* ZnSnP2 (Pmc21): r²SCAN+rVV10 volume of the unit cell (8 atoms) 178.8 Å³
* Ta3NbC4 (Pm-3m): r2SCAN meta-GGA volume of the unit cell (8 atoms) 89.12 Å³
* Zr6PtBi2 (P-62m): r2SCAN meta-GGA volume of the unit cell 205.2 Å³, number of formula units Z 1
* MgCoCuZn2As3 (R-3m): r²SCAN+rVV10 volume of the unit cell (hexagonal axes, Z = 6) 819.4 Å³, volume per atom 17.07 Å³